Within LDA, S3 Se3 Sn2 Ti1 (P3m1) is found to have a unit-cell volume of 193.9 Å³ and a number of atoms in the cell of 9.
AgSbSO2F6 (P21/c) was studied in r2SCAN, where its unit-cell volume equals 672.8 Å³ and its number of atoms in the cell equals 44.
Al4Se3S (P3m1) was studied in PBEsol+D3, where its unit-cell volume equals 186.4 Å³ and its number of formula units Z equals 1.
Within r2SCAN, B4 C2 La1 Pa1 (R-3m) is found to have a unit-cell volume (hexagonal axes, 72 atoms) of 871.2 Å³ and a volume per atom of 12.10 Å³.
In2 Nb3 Ta3 (I4mm) was studied in SOGGA, where its unit-cell volume equals 291.4 Å³ and its number of formula units Z equals 2.
Co5 Fe11 (Pm-3m) was studied in r2SCAN, where its unit-cell volume equals 182.6 Å³ and its number of formula units Z equals 1.
Within r2SCAN, Fe2 Gd1 Mn2 Si4 Y1 (C222) (remark: doubtful) is found to have a unit-cell volume (20 atoms) of 316.0 Å³.
Within r2SCAN, KAgSiO3 (C2/c) is found to have a unit-cell volume (24 atoms) of 335.2 Å³ and a volume per atom of 13.97 Å³.
ordered Sr₁.₅Ca₁.₅Ag₂Zn (C2/m) was studied in PBEsol, where its unit-cell volume (24 atoms) equals 626.1 Å³.
Within r2SCAN, Ca3 Cu1 Rh1 (P2₁/m) is found to have a unit-cell volume of 246.9 Å³ and a number of atoms in the cell of 10.
Within r2SCAN, CsCdSb (P213) is found to have a unit-cell volume of 483.1 Å³ and a number of atoms in the cell of 12.
Within PBEsol, Ba2 O5 Ti2 (Pmmm) is found to have a unit-cell volume (9 atoms) of 125.7 Å³ and a volume per atom of 13.97 Å³.
Within GFN1-xTB (tight binding), B5 N1 P4 (R3m) is found to have a unit-cell volume (hexagonal axes) of 323.6 Å³ and a number of atoms in the cell of 30.
Within r2SCAN+rVV10, C10 Hg1 Mn2 O10 (P-1) is found to have a unit-cell volume (Z = 1) of 338.9 Å³.
Within r2SCAN+D3(BJ)-ATM+SOC, Al1 Mg3 Rh4 (P4/mmm) is found to have a unit-cell volume (8 atoms) of 113.5 Å³.
Within PBE, Al3 Ni2 (P4/mmm) is found to have a unit-cell volume of 131.0 Å³ and a number of atoms in the cell of 10.
Within r2SCAN+rVV10, Pb(OH)2 (Cmc21) is found to have a unit-cell volume of 234.6 Å³ and a number of atoms in the cell of 20.
Within r2SCAN, chromium tetraphosphide (C2/c) is found to have a unit-cell volume (Z = 4) of 311.8 Å³.
Ca1 P2 Pd1 Rh1 (I-4m2) was studied in WC, where its unit-cell volume (10 atoms) equals 159.4 Å³ and its volume per atom equals 15.94 Å³.
Within r2SCANh, indium sesquitelluride (Imm2) is found to have a unit-cell volume (Z = 2) of 371.3 Å³.
ordered Hf₀.₅Zr₀.₅O₂ (R-3m) was studied in PBE, where its unit-cell volume (hexagonal axes, 18 atoms) equals 198.4 Å³ and its volume per atom equals 11.02 Å³.
Within r2SCAN+rVV10, C₁₃H₁₇BrClNO₂ (P2₁) is found to have a unit-cell volume of 675.5 Å³ and a number of formula units Z of 2.
Within r2SCAN, K2NiF4-type rubidium tetrafluorozincate is found to have a unit-cell volume of 233.5 Å³, a number of atoms in the cell of 14 and a volume per atom of 16.68 Å³.
Within r2SCAN+rVV10, Bi1 Sn4 (P2₁/c) is found to have a unit-cell volume (Z = 2) of 286.5 Å³ and a volume per atom of 28.65 Å³.
CaPd2P2 (I4/mmm) was studied in r2SCAN, where its unit-cell volume equals 166.8 Å³ and its number of atoms in the cell equals 10.
HfTa7N8 (Cmmm) was studied in r2SCAN, where its unit-cell volume (Z = 2) equals 345.6 Å³ and its volume per atom equals 10.80 Å³.
Within r2SCAN+SOC, Cu3 Li1 Se4 Ti1 (P-43m) is found to have a unit-cell volume (9 atoms) of 185.8 Å³ and a volume per atom of 20.65 Å³.
Within r2SCAN, LaCoO3 (Pnma) is found to have a unit-cell volume of 220.6 Å³ and a number of atoms in the cell of 20.
As2 Hf1 Sr1 (R-3m) was studied in r2SCAN, where its unit-cell volume (hexagonal axes, Z = 3) equals 295.6 Å³ and its volume per atom equals 24.63 Å³.
ordered Ga₂S₂Te₀.₅Se₀.₅ (Imm2) was studied in vdW-DF3-opt1, where its unit-cell volume equals 494.6 Å³, its number of atoms in the cell equals 20 and its volume per atom equals 24.73 Å³.
ordered W₀.₇₅Mo₀.₂₅O₃ (R-3) was studied in PBE, where its unit-cell volume (hexagonal axes) equals 674.3 Å³, its number of atoms in the cell equals 48 and its volume per atom equals 14.05 Å³.
Within r2SCAN+rVV10, As5 Ca4 Li5 Mg1 (R3m) is found to have a unit-cell volume (hexagonal axes, Z = 3) of 909.0 Å³.